Computed values

crystal  symmetry  functional  result
NaTlN  C2/m  DFT-r2SCAN  reflectivity at 450 nm 61 %; reflectivity at 550 nm 62 %; reflectivity at 633 nm 62 %; reflectivity at 650 nm 62 %
PtBiCa₂O₆  P2₁/c  DFT-r2SCAN  bulk modulus 141 GPa
In₃Mg₂Sr₃  Cmcm  DFT-r2SCAN  mean Bader effective charge Q_B of Sr 1.30 e; mean Bader effective charge Q_B of Mg 1.10 e; mean Bader effective charge Q_B of In -2.04 e
RhCoSb₂  P-3m1  DFT-r2SCAN  absolute local spin moment on Co including SOC 0.72 μ_B